{"formula": "RbBeCmF6", "sg": "P2_1/m", "xc": "DFT (r2SCAN)", "E_hull [meV/atom]": 0.0, "energy of cohesion [eV/atom]": 5.29, "density [g/cm^3]": 5.74, "net magnetic moment [μB per formula unit]": 0.00, "formation energy with SOC [eV/atom]": -3.770}
{"formula": "hexagonal LaCl3", "xc": "r²SCAN+rVV10", "E_hull [meV/atom]": 0.0, "energy of cohesion [eV/atom]": 4.91, "density [g/cm^3]": 3.87, "observed": "cohesive energy = 4.84 eV per atom (heats of formation), density = 3.842 g/cm³ (hexagonal, 293 K)"}
{"formula": "KLuP2S6", "sg": "P-1", "xc": "DFT (r2SCAN)", "E_hull [meV/atom]": 0.0, "energy of cohesion [eV/atom]": 4.06, "density [g/cm^3]": 3.26}
{"formula": "Mg3Si2As4", "sg": "C2/c", "xc": "DFT (r2SCAN)", "E_hull [meV/atom]": 79, "energy of cohesion [eV/atom]": 3.31, "density [g/cm^3]": 3.87}
{"formula": "monoclinic KClO3", "sg": "P2_1/m", "xc": "DFT (r2SCAN)", "E_hull [meV/atom]": 105, "energy of cohesion [eV/atom]": 2.94, "density [g/cm^3]": 2.39, "observed": "density = 2320 kg/m³ (298 K)"}
{"formula": "Ba2 N6 P2 Th1", "sg": "R-3m", "xc": "DFT (r2SCAN)", "E_hull [meV/atom]": 67, "energy of cohesion [eV/atom]": 5.37, "density [g/cm^3]": 5.80, "formation energy with SOC [eV/atom]": -1.232}
{"formula": "Na3 O5 Os1", "sg": "P3_121", "xc": "DFT (r2SCAN)", "E_hull [meV/atom]": 0.0, "energy of cohesion [eV/atom]": 4.39, "density [g/cm^3]": 4.80, "formation energy with SOC [eV/atom]": -1.556}
{"formula": "C10H20N2O3", "sg": "P1", "xc": "r²SCAN+rVV10", "E_hull [meV/atom]": 94, "energy of cohesion [eV/atom]": 4.40, "density [g/cm^3]": 1.24}
{"formula": "Li2CdCl4", "sg": "Imma", "xc": "DFT (r2SCAN)", "E_hull [meV/atom]": 0.0, "energy of cohesion [eV/atom]": 3.12, "density [g/cm^3]": 2.95}
{"formula": "Y2NpPuO8", "sg": "P-1", "xc": "r²SCAN+U", "E_hull [meV/atom]": 16, "density [g/cm^3]": 8.58}
{"formula": "In2 Li3 O6 Sc1", "sg": "C2/m", "xc": "DFT (r2SCAN)", "E_hull [meV/atom]": 49, "energy of cohesion [eV/atom]": 4.88, "density [g/cm^3]": 5.09}
{"formula": "Cl1 O4 Tl1", "sg": "Pnma", "xc": "DFT (r2SCAN)", "E_hull [meV/atom]": 104, "energy of cohesion [eV/atom]": 2.79, "density [g/cm^3]": 5.04, "formation energy with SOC [eV/atom]": -0.294, "observed": "density = 4.89 g/cm³ (orthorhombic), formation enthalpy = -138 kJ/mol (orthorhombic, 298 K)"}